tetragonal Mn3Ga (I4/mmm, no. 139) was studied in DFT (r2SCAN), where its density ρ equals 6.76 g/cm^3, its decomposition energy ΔE_d (compound minus competing phases) equals 9 meV atom⁻¹ and its cohesive energy equals 3.29 eV atom⁻¹. Experimentally, Mn3Ga (I4/mmm) has a density of 7184 kg/m³ (tetragonal, 300 K, from X-ray cell).